Computed values

At the GGA-PBE level, Ca$_{5}$Ge$_{3}$H in I4/mcm shows a total magnetic moment of 0.64 μB per formula unit.
According to revPBE, CoNiIn$_{2}$ in P4/mmm (remark: another spin order may be lower) has a total magnetic moment of 0.78 μB per formula unit.
At the r2SCAN+rVV10 level, PdPtCuZn in I4/mmm shows a total magnetic moment of 0.00 μB per formula unit.
According to r²SCAN, Sn7Ge15IrO44(AsO4) in P1 has a total magnetic moment of 0.00 μB per formula unit.